Within r2SCAN, Ca4ZnGa [P4/mmm] is found to have an interband ε2 (0.5 eV) of 82, an interband ε2 (0.75 eV) of 34, an interband ε2 (1 eV) of 28, an interband ε2 (1.25 eV) of 20, an interband ε2 (1.5 eV) of 13 and an interband ε2 (2 eV) of 7.0.
AgCd3 [Pmmn] was studied in r2SCAN, where its shear modulus equals 28 GPa and its Young's modulus equals 75 GPa.
Within r2SCAN, Sc2AlCrS6 [R3] is found to have a hole mass (in the ab plane) of 1.3 m_e and a hole mass (along c) of 0.52 m_e.
Within r2SCAN+rVV10, Ba2Mg2Sb3 [C2/m] is found to have a bulk modulus of 38 GPa.
Within r2SCAN+rVV10 with HSE06 band edges, a bilayer with W0.5Mo0.5S2 on top of MoS2 is found to have an electron barrier from the lower sheet into the upper of 0.162 eV.
Ba2CuUO6 [I4/m] was studied in r2SCAN, where its volume equals 14.9 Å³/atom.
Within r2SCAN, Ca3AlO [Pm-3m] is found to have a shear modulus of 32.2 GPa, a Young's modulus of 80.9 GPa, a Poisson ratio of 0.25, a density of 2.42 g/cm³, a hydrostatic bulk modulus of 55.0 GPa and a universal anisotropy index of 1.6.
Cu2PS4 [I-42m] was studied in mBEEF (remark: doubtful: it includes the strain energy of another functional's geometry), where its energy of formation equals -0.28 eV/atom.
Pt8Zn2Si [C2/m] was studied in r2SCAN, where its electrons per atom (filled shells, Pt 5d) equals 9.1, its band centre from the Fermi level (filled shells, Pt 5d) equals -3.21 eV, its electrons per atom (filled shells, Zn 3d) equals 10, its band centre from the Fermi level (filled shells, Zn 3d) equals -7.08 eV, its electrons per atom (filled shells, Si 3p) equals 2.7 and its band centre from the Fermi level (filled shells, Si 3p) equals -5.43 eV.
Within r2SCAN, sodium orthophosphate (Na3PO4) [Pmn21] is found to have a density of 2.53 g/cm³, an energy above competing phases of 14 meV/atom and a cohesive energy of 4.60 eV/atom. When Na3PO4 (P-421c) is measured, the cohesive energy is 3550.7 kJ/mol (298 K).
Y2Co4AlGa3 [Amm2] was studied in PBEsol, where its density of states within about 0.2 eV of the Fermi level equals 0.632 states/eV per atom, its shear modulus (Hill average) equals 46.09 GPa, its Young's modulus (Hill average) equals 123.0 GPa, its Poisson's ratio (Hill average) equals 0.334, its longitudinal speed of sound in a polycrystal equals 5.173 km/s and its transverse speed of sound in a polycrystal equals 2.582 km/s.
Within r2SCAN+rVV10, SeICl [P1] is found to have an energy of formation of -0.17 eV/atom.
CaMgAl [Imma] was studied in MS2, where its volume equals 24.3 Å³/atom.
Ba3Te2Br [C2/m] was studied in r2SCAN+rVV10, where its states at Fermi level with spin-orbit coupling equals 0.35 per eV per atom.
Tl3Fe2PaO6 [P-3m1] was studied in HSE06, where its sizes of the largest moments within atomic spheres (Fe) equals 3.32 μB and its sizes of the largest moments within atomic spheres (O) equals 0.10 μB.
ordered BaSr1.5Ca0.5MgSi2O8 [P3m1] was studied in r2SCAN, where its mean electron mass equals 0.44 m_e.
Within r2SCAN+rVV10, the (111) surface of La3ZrO [Pm-3m] is found to have a surface energy of 1.23 J/m2.
Within HSE06 + SOC, holes in Hg2BeTe3 [Cmc21] is found to have a Seebeck coefficient at 300 K (doping 1e+18 per cm³) of 346 μV/K, a Seebeck coefficient at 300 K (doping 1e+19 per cm³) of 175 μV/K and a Seebeck coefficient at 300 K (doping 1e+20 per cm³) of 85 μV/K.
lithium aluminum diselenide (LiAlSe2) [P-3m1] was studied in PET-MAD-S 1.6 (machine-learned potential), where its bulk modulus equals 55 GPa.
Mn2Rh6B [Fm-3m] was studied in r2SCAN, where its net moment equals 0.00 μB/atom.
La3AgZn [Cmcm] was studied in r2SCAN, where its mean Bader charge (La) equals 0.87 e, its mean Bader charge (Ag) equals -1.38 e and its mean Bader charge (Zn) equals -1.22 e.
Within r2SCAN with HSE06 band edges, Ba_i in barium pentatitanate (BaTi5O11) [P21/c] is found to have a zero phonon line (hole capture at charge +1) of 3.77 eV, a relaxation energy (hole capture at charge +1) of 0.75 eV, a mean phonon energy (hole capture at charge +1) of 79 meV, a lower bound on the Huang Rhys factor (hole capture at charge +1) of 9.5, a classical barrier to nonradiative capture (hole capture at charge +1) of 3.02 eV and an emission peak if radiative (hole capture at charge +1) of 3.01 eV.
Ca5Pt2 [C2/c] was studied in r2SCAN, where its bulk modulus equals 38 GPa.
Ca3AlSb3 [Pnma] was studied in r2SCAN+rVV10, where its energy of formation equals -1.02 eV/atom.